DFT results

At the DFT (r2SCAN) level, ScRhPtIn (I-4m2, no. 119) shows an In-site Vzz of -1.45 ×10²¹ V/m², a η of the EFG at In of 0.00, a magnitude of the In quadrupole coupling constant of 27.0 MHz and a highest zero-field quadrupole resonance frequency of the In nuclei of 4.50 MHz. According to HSE06+BSE, Li2InBS4 (I-4, no. 82) has a refractive index n at 589 nm with electron-hole interaction of 2.479. At the hybrid DFT (HSE06) level, Ag3NiF7 (C2/m) shows a calculated Eg^dir of 1.17 eV. At the DFT (r2SCAN) level, MgZnSnO4 (Imma, no. 74) (at 300 K) shows a phonon thermal conductivity along the a axis of 19 W/(m K), a κL,b of 24 W/(m K) and a lattice part of the thermal conductivity along c of 17 W/(m K). At the DD-RSH-CAM level, a S-site vacancy in CaCuSF (P4/nmm, no. 129) shows a double donor level (+2/+1) above Ev of 1.05 eV, a double donor level (+2/+1) below Ec of 2.77 eV, a donor level (+1/0) above Ev of 1.16 eV, a donor level (+1/0) below Ec of 2.66 eV, an acceptor level (0/-1) above Ev of 3.54 eV and an acceptor level (0/-1) below Ec of 0.28 eV. At the r²SCAN+rVV10 level, CrSbS4 (C2/m, no. 12) shows a vibrational contribution to the free energy at 50 K of 43 meV/atom, a vibrational contribution to the free energy at 100 K of 41 meV/atom, a vibrational contribution to the free energy at 200 K of 29 meV/atom, a vibrational contribution to the free energy at 298 K of 6 meV/atom, a vibrational contribution to the free energy at 600 K of -103 meV/atom and a vibrational contribution to the free energy at 1000 K of -306 meV/atom. According to DFT (PBEsol), Mo2CuAl5 (P4/mmm, no. 123) has an enthalpy of formation of -0.27 eV per atom. According to r²SCAN+rVV10, P63/mmc Ta4AlC3(0001) on Pcca BiGaO3(001) (remark: this method failed a lab check: work of separation) has a work of separation of 2.25 J/m².